Simulation summary

BaCuSn$_{2}$ intermetallic (space group Cmcm)
functional: r2SCAN meta-GGA
energy above hull: 87 meV/atom
cohesive energy: 3.55 eV/atom
states at Fermi level: 0.31 per eV per atom
unenhanced Sommerfeld coefficient: 2.92 mJ/(mol K²)
density: 6.69 g/cm³
formation energy with spin-orbit coupling: -0.434 eV/atom

Ba$_{8}$CaY$_{3}$Cu$_{12}$O$_{24}$ (space group C2/m)
functional: r²SCAN+U
energy above hull: 7 meV/atom
states at Fermi level: 0.27 per eV per atom
unenhanced Sommerfeld coefficient: 30.2 mJ/(mol K²)
density: 5.98 g/cm³

Nb$_{6}$IrAu intermetallic (space group Pm$\bar{3}$)
functional: PBEsol+DMFT
electronic heat capacity coefficient γ: 21.488 mJ/(mol K²)

Fe$_{2}$PdAl$_{2}$B$_{2}$ (iron palladium aluminum boride) (space group Cmmm)
functional: PBEsol+DMFT
electronic heat capacity coefficient γ: 43.379 mJ/(mol K²)

CuSe2 (space group Pa-3)
functional: r²SCAN+rVV10, harmonic
ratio of the lowest phonon gap's upper edge to its lower (1 if there is no gap) by r2SCAN: 1.53
zero-point energy by r2SCAN: 25.0 meV per atom
vibrational entropy at 298 K by r2SCAN: 115.5 J/(mol K)

MnNiSeS (space group Pmm2), -1% [010] uniaxial strain
functional: PBEsol+DMFT
electronic heat capacity coefficient γ: 11.564 mJ/(mol K²)

La$_{3}$CBi (space group Cmmm)
functional: r²SCAN+rVV10
energy above hull: 17 meV/atom
cohesive energy: 5.25 eV/atom
states at Fermi level: 0.68 per eV per atom
unenhanced Sommerfeld coefficient: 8.05 mJ/(mol K²)
density: 7.49 g/cm³
formation energy with spin-orbit coupling: -0.645 eV/atom

johannsenite (CaMnSi$_{2}$O$_{6}$)
functional: r²SCAN+U
isochoric heat capacity (50 K): 19 J/(mol K)
isochoric heat capacity (100 K): 65 J/(mol K)
isochoric heat capacity (200 K): 132 J/(mol K)
isochoric heat capacity (298 K): 170 J/(mol K)
isochoric heat capacity (600 K): 220 J/(mol K)
isochoric heat capacity (1000 K): 238 J/(mol K)

Mn6Ga5Al (space group Cmmm)
functional: r2SCAN meta-GGA
energy above hull: 0.0 meV/atom
cohesive energy: 3.35 eV/atom
states at Fermi level: 0.32 per eV per atom
unenhanced Sommerfeld coefficient: 9.1 mJ/(mol K²)
density: 6.93 g/cm³

Cs$_{2}$CrI$_{4}$ (cesium chromium iodide) (space group I4/mmm)
functional: r²SCAN+U+rVV10
energy above hull: 16 meV/atom
states at Fermi level: 0.11 per eV per atom
unenhanced Sommerfeld coefficient: 1.82 mJ/(mol K²)
density: 4.47 g/cm³
formation energy with spin-orbit coupling: -1.256 eV/atom

HfFeRuAl (space group F-43m)
functional: r2SCAN meta-GGA
energy above hull: 116 meV/atom
cohesive energy: 5.71 eV/atom
states at Fermi level: 0.18 per eV per atom
unenhanced Sommerfeld coefficient: 1.64 mJ/(mol K²)
density: 10.21 g/cm³
formation energy with spin-orbit coupling: -0.488 eV/atom

HfAuCoZn intermetallic (space group F$\bar{4}$3m)
functional: PBEsol+DMFT
remark: not the ground state
electronic heat capacity coefficient γ: 24.604 mJ/(mol K²)

Ni4Bi2Sb2AsP3 (space group P1)
functional: PBEsol+DMFT
electronic heat capacity coefficient γ: 10.72 mJ/(mol K²)

BaMg$_{3}$Sn$_{2}$ intermetallic (space group C2/m)
functional: r2SCAN meta-GGA
isochoric heat capacity (50 K): 60.0 J/(mol K)
isochoric heat capacity (100 K): 106.8 J/(mol K)
isochoric heat capacity (200 K): 135.6 J/(mol K)
isochoric heat capacity (298 K): 142.8 J/(mol K)
isochoric heat capacity (600 K): 148.2 J/(mol K)
isochoric heat capacity (1000 K): 148.8 J/(mol K)

Sr$_{12}$Au$_{6}$Sn intermetallic (space group Im$\bar{3}$)
functional: r2SCAN meta-GGA
energy above hull: 63 meV/atom
cohesive energy: 2.99 eV/atom
states at Fermi level: 0.74 per eV per atom
unenhanced Sommerfeld coefficient: 33.1 mJ/(mol K²)
density: 5.76 g/cm³
formation energy with spin-orbit coupling: -0.608 eV/atom

HfNb2Cu (space group C2/m)
functional: r²SCAN, harmonic
ratio of the lowest phonon gap's upper edge to its lower (1 if there is no gap) by r2SCAN: 1
zero-point energy by r2SCAN: 25.5 meV per atom
vibrational entropy at 298 K by r2SCAN: 149.2 J/(mol K)